{"formula": "intermetallic PtNi4Al5", "sg": "No. 83", "case": "(001) in-plane biaxial strain of -3%", "xc": "rSCAN", "density of states N(E) averaged over approximately EF ± 0.2 eV [states/eV per atom]": 0.384}
{"formula": "AgLaYAl", "sg": "F-43m", "xc": "PBEsol", "density of states N(E) averaged over approximately EF ± 0.2 eV [states/eV per atom]": 1.095, "mean Fermi velocity ⟨vF⟩ [10⁵ m/s]": 1.992, "G_VRH [GPa]": 20.77, "isotropic Young's modulus in the Voigt–Reuss–Hill (VRH) scheme [GPa]": 55.98, "elastic modulus C11 [GPa]": 75.66, "elastic modulus C12 [GPa]": 54.01}
{"formula": "intermetallic Mo3Ir2Cu3", "sg": "No. 155", "xc": "vdW-DF2", "density of states N(E) averaged over approximately EF ± 0.2 eV [states/eV per atom]": 0.712}
{"formula": "calcium aluminum tin oxide (Ca6AlSnO2)", "sg": "No. 225", "case": "(001) in-plane biaxial strain of +1.5%", "xc": "vdW-DF", "density of states N(E) averaged over approximately EF ± 0.2 eV [states/eV per atom]": 0.551}